First-principles data

Formula & Symmetry & Theory & Maximum ρλ over the transport axes [×10⁻¹⁶ Ω m²] \\
\hline
Al₇Au₂Y₃ & R-3m & r2SCAN & 27.1 \\